First-principles data

tetragonal Bi2 Mn1 Sr1 [I-4m2, no. 119] by r²SCAN -> net moment per formula unit 0.00 μB
AlV2O4 [I41/amd] by r2SCAN+U -> total spin moment 0.00 μB per formula unit
cubic Ir1 Tc1 Ti2 [Fm-3m, no. 225] by r2SCAN+rVV10 -> total spin moment 0.00 μB per formula unit
hexagonal Mo1 N3 Ti2 [P-62m, no. 189] by r²SCAN -> total spin moment 0.51 μB per formula unit
monoclinic I2 O6 Pb3 Se2 [C2/c, no. 15] by r²SCAN -> magnetic moment per formula unit 0.00 μB
orthorhombic Ba4 Cs5 Nb4 O16 [Cmcm, no. 63] by r2SCAN+rVV10 -> magnetic moment 0.00 μB per formula unit
orthorhombic Ge1 V5 [Cmmm, no. 65] by r²SCAN -> net moment m per formula unit 0.00 μ_B
VO[BO2F(OH)] [P-1] by r2SCAN+U+rVV10 -> magnetic moment 0.00 μB per formula unit
TaNi3 [P21/m] by PBE -> total magnetic moment 0.00 μB per formula unit
monoclinic Al1 F1 O4 W1 [C2/c, no. 15] by r²SCAN -> magnetic moment 0.00 μB per formula unit
tetragonal Cs1 Fe1 Sb1 [P4/nmm, no. 129] by mBEEF -> net magnetic moment 0.00 μB per formula unit
tetragonal Ag5 Ga3 Te8 [P-4, no. 81] by r²SCAN -> magnetic moment 0.00 μB per formula unit
cubic Co3 Fe1 [Pm-3m, no. 221] by revPBE -> total spin moment 7.57 μB per formula unit
tetragonal Mg3 Ni1 Sb1 [P4/nmm, no. 129] by r2SCAN+rVV10 -> magnetic moment 0.00 μB per formula unit
orthorhombic Ag2 S1 [Pca21, no. 29] by r²SCAN -> total magnetic moment per formula unit 0.00 μB
tetragonal Al1 Nb1 Rh2 [I4/mmm, no. 139] by revTPSS -> total magnetic moment per formula unit 0.00 μB
Li9SrAl3 [C2/m] by r²SCAN -> total magnetic moment per formula unit 0.00 μB
trigonal Cr1 N3 Sc2 [P-3m1, no. 164] by r²SCAN -> total magnetic moment 0.00 μB per formula unit
tetragonal Fe2 Ta1 Y1 [P4/mmm, no. 123] by r²SCAN -> net magnetic moment 3.66 μB per formula unit
LaMgPd2Al [P4/nmm] by r²SCAN -> total magnetic moment 0.00 μB per formula unit
Ti6Ga2C [Fm-3m] by BEEF-vdW -> net moment m per formula unit 2.03 μ_B
tetragonal O1 V1 [I-4m2, no. 119] by r²SCAN -> total magnetic moment 0.00 μB per formula unit
orthorhombic Hg1 Te4 Tl2 [Fddd, no. 70] by r2SCAN+rVV10 -> magnetic moment per formula unit 0.00 μB
CsCo4As4 [Cmmm] by r²SCAN -> magnetic moment 0.00 μB/formula unit
tetragonal Br1 I1 Mn2 O1 [I4mm, no. 107] by r²SCAN -> net magnetic moment 0.00 μB per formula unit
tetragonal As1 Fe2 [P4/nmm, no. 129] by PBEsol (remark: in its own antiferromagnetic order) -> total spin moment 0.00 μB/formula unit
rhombohedral Ca2 Ni7 [R-3m, no. 166] by r²SCAN (remark: the magnetic order is undecided) -> total spin moment 2.98 μB/formula unit
monoclinic Co1 Pd2 [C2/m, no. 12] by PBEsol -> total magnetic moment 2.61 μB per formula unit
hexagonal Be2 Eu3 Si4 [P-62m, no. 189] by r²SCAN -> magnetic moment 21.42 μB/formula unit
InSbS3 [Pnma] by r2SCAN+rVV10 -> net magnetic moment 0.00 μB per formula unit
orthorhombic Al1 Au1 Mn2 [Pmmm, no. 47] by LDA (remark: another spin order may be lower) -> net magnetic moment 5.52 μB per formula unit
monoclinic Hf2 O8 Ti1 V1 [P2/m, no. 10] by rSCAN (remark: another spin order may be lower) -> net magnetic moment 1.00 μB per formula unit